Simulation summary

| Compound | Space group | System | Functional | Remark | Result | measured |
|---|---|---|---|---|---|---|
| tetragonal SrCr2As2 | I4/mmm | - | r2SCAN | - | normalized volume derivative of the magnetic moment, (V/M)(dM/dV) 0.45; B 57.5 GPa | - |
| wurtzite GaN | P63mc | Ti on Ga's site | r2SCAN with HSE06 band edges | further charges may be stable | number of singly occupied orbitals in the +1 charge state 0.00; number of singly occupied orbitals in the 0 charge state 1 | - |
| alpha-B6O | - | F_O, in the growth regime where the defect forms most readily | r2SCAN with HSE06 band edges | - | defect formation enthalpy with the Fermi energy at midgap 1.92 eV | - |
| rhombohedral ScAs3Te6 | R3m | - | r2SCAN+D3(BJ) | - | lowest optical phonon frequency at Γ (imaginary shown as negative) 14.04 1/cm | - |
| rhombohedral MgMnN2 | R-3m | T/K = 300 | r2SCAN | - | median mean free path of heat-carrying phonons 49 nm; median heat-carrier speed 5.0 km/s; median lifetime of heat-carrying phonons 9.2 ps | - |
| monoclinic C8H8CuN10O4 | P2_1/c | - | r2SCAN+rVV10 | - | VBM offset between the two spin channels 0.01 eV; fully spin-polarised energy range at the bottom of the conduction band 1.13 eV | - |
| tetragonal CrSbO4 | I4_1md | - | r2SCAN+U | - | volume per atom 10.8 Å3/atom | - |
| Zn2AlO2N | Cmc21 | at 600 K | r2SCAN | - | lattice thermal conductivity along the a axis 10 W m-1 K-1; lattice contribution to the b-axis thermal conductivity 12 W m-1 K-1; lattice thermal conductivity along the c axis 12 W m-1 K-1 | - |
| W23Rh48Ir | Pm | - | r2SCAN | - | modulus of elasticity in shear 148 GPa; Young's modulus 382 GPa | - |
| beta-PbO2 | - | - | r2SCAN | - | formation energy from the elements -0.96 eV/atom | formation enthalpy = -274.5 kJ/mol, or -0.9483 eV/atom (tetragonal, 298 K) |
| trigonal CsCdUI6 | P312 | - | r2SCAN+U | - | spacing between the uppermost valence band and the next one of like spin 0.00 eV; absolute energy difference between the majority- and minority-spin VBMs 1.47 eV | - |
| Tl3Y2PuS6 | C2/m | - | r2SCAN+rVV10 | - | average net Bader charge per Tl atom 0.61 e; average net Bader charge per Y atom 2.01 e; average net Bader charge per Pu atom 1.81 e; average net Bader charge per S atom -1.28 e | - |
| Ba2(O2)F2 | C2/m | (001) surface, ending in F over Ba, from the bulk band edges | r2SCAN | - | VBM depth below vacuum 4.46 eV | - |
| monoclinic Ir(SH)S | P2_1/m | - | r2SCAN+rVV10 | - | E above hull 52 meV atom⁻¹; atomisation energy per atom 4.37 eV/atom; mass density 6.52 g/cm^3; formation energy with SOC -0.347 eV/atom | - |
| Sc3Cu2Zn7 | R-3m | - | r2SCAN | - | modulus of elasticity in shear 53.3 GPa; Young's modulus 136 GPa; transverse contraction ratio 0.28; mass density 6.37 g/cm^3; B 100 GPa; A^U 0.03 | - |
| cubic Sc2IrGa | Fm-3m | - | r2SCAN | - | mean Bader atomic volume of scandium 10.5 Å³; mean Bader atomic volume of iridium 28.8 Å³; mean Bader atomic volume of gallium 20.3 Å³ | - |